SrCu4Si2 in Cmmm; r2SCAN meta-GGA; total magnetic moment: 0.00 μB per formula unit
MnNi2Ga in P4/mmm; r2SCAN meta-GGA; magnetic moment: 4.73 μB/formula unit
MnLiPO4 in P2_1/c, No. 14; r2SCAN+U; net moment: 0.00 μB/formula unit
In4SbS3 in I4/mmm, No. 139; r2SCAN+rVV10; net moment: 0.00 μB/formula unit
Mg3AsP in R-3, No. 148; HSE06+D3; net moment per formula unit: 0.00 μB
Mo2W2C3 in P6_3/mmc, No. 194; DFT (PBEsol); total spin moment per formula unit: 0.00 μB
Fe3Al in Fm-3m; DFT-LDA (remark: in its own antiferromagnetic order); total magnetic moment: 0.00 μB/formula unit
AgPd2Si4 in R-3m, No. 166; r2SCAN meta-GGA; total spin moment: 0.00 μB per formula unit
Au4MnY in P4/mmm, No. 123; HSE06 hybrid DFT (remark: other calculations of this phase find no net moment); net moment: 4.18 μB/formula unit
monoclinic YLiO2 in P2_1/c, No. 14; r2SCAN0; net moment per formula unit: 0.00 μB
vacancy-ordered double perovskite TiK2Cl6; r2SCAN meta-GGA; net magnetic moment: 0.00 μB per formula unit
VSr3O5 in C2/m, No. 12; r2SCAN+U; magnetic moment per formula unit: 0.00 μB